DFT results

At the PET-OMat-S (machine-learned potential) level, cubic BTaO4 (#216) shows a frequency of the lowest Γ-point optical mode (negative values denote imaginary frequencies) of 43.67 cm-1.